Computed values

[PBEsol] AuBaF5 (No. 2): shear modulus (Hill average) = 8.42 GPa, Young's modulus (Hill average) = 21.27 GPa, Poisson's ratio (Hill average) = 0.264, longitudinal speed of sound in a polycrystal = 2.242 km/s, transverse speed of sound in a polycrystal = 1.270 km/s